DFT results

crystal; symmetry; functional; result
tetragonal Sn4NiPd; #123; HSE; cell volume (Z = 1) 127.7 Å³
tetragonal SnPb4S4Te; #107; PET-OMAD-S (machine-learned potential); cell volume (Z = 2) 553.0 Å³